We ran r²SCAN+U on VReCl6 (R3, No. 146) and found that its ΔH_f is -1.16 eV atom⁻¹.
We ran DFT-r2SCAN on BaGd2PdO5 (P4/mbm) and found that its ΔH_f is -2.90 eV atom⁻¹.
When LaNiIn (P-62m, No. 189) is calculated with DFT-r2SCAN, the ΔH_f is -0.50 eV atom⁻¹.
When NaSiBO4 (I-4, No. 82) is calculated with DFT-r2SCAN, the ΔH_f is -2.67 eV atom⁻¹.
We ran r²SCAN+rVV10 on ZrOF2·6H2O (P2/m, No. 10) and found that its ΔH_f is -1.57 eV atom⁻¹.
We ran DFT-r2SCAN on Th2NiC2 (I4/mmm, No. 139) and found that its ΔH_f is -0.46 eV atom⁻¹.
When TaMoC (P31m) is calculated with DFT-r2SCAN, the ΔH_f is -0.42 eV atom⁻¹.
We ran DFT-r2SCAN on LiV3O6 (R3) and found that its ΔH_f is -2.61 eV atom⁻¹.
We ran DFT-r2SCAN on Na3AsS3 (R3c) and found that its ΔH_f is -1.00 eV atom⁻¹.
We ran MACE-MPA-0 (machine-learned potential) on TiWN (P3m1) and found that its ΔH_f is -0.81 eV atom⁻¹.
When Rb2Li2SeS (P21/m) (4 + 4 superlattice) is calculated with PET-OMat-S (machine-learned potential), the ΔH_f is -1.19 eV atom⁻¹.
We ran r²SCAN+rVV10 on YZrNbN3 (R3m, No. 160) and found that its ΔH_f is -1.71 eV atom⁻¹.